{"compound": "cubic LaLuHgCd", "space_group": "F4̄3m", "method": "r2SCAN", "total spin moment [μB/formula unit]": 0.00}
{"compound": "monoclinic TaO₂(ClO₂)", "space_group": "P2₁", "method": "r2SCAN", "total spin moment [μB/formula unit]": 0.00}